Calculated properties

orthorhombic magnesium aluminum antimonide (Mg14AlSb) (No. 38) was studied in DFT-r2SCAN, where its volume-specific absorption cross-section σ_abs/V of a small sphere in H₂O (400–700 nm) equals 6.1 μm²/μm³ and its volume-specific absorption cross-section σ_abs/V of a small sphere in H₂O (700–1350 nm) equals 1.3 μm²/μm³.
Within DFT-r2SCAN, cubic TiIrCuGa intermetallic (No. 216) is found to have a volume-specific absorption cross-section σ_abs/V of a small sphere in H₂O (400–700 nm) of 11 μm²/μm³ and a volume-specific absorption cross-section σ_abs/V of a small sphere in H₂O (700–1350 nm) of 3.8 μm²/μm³.
Within DFT-r2SCAN, tetragonal ordered ScAs0.5P0.5 (No. 123) is found to have a volume-specific absorption cross-section σ_abs/V of a small sphere in H₂O (400–700 nm) of 13 μm²/μm³ and a volume-specific absorption cross-section σ_abs/V of a small sphere in H₂O (700–1350 nm) of 3.8 μm²/μm³.
Within r2SCAN+rVV10, monoclinic TaNi2Te2Se (No. 11) is found to have a volume-specific absorption cross-section σ_abs/V of a small sphere in H₂O (400–700 nm) of 11 μm²/μm³ and a volume-specific absorption cross-section σ_abs/V of a small sphere in H₂O (700–1350 nm) of 4.5 μm²/μm³.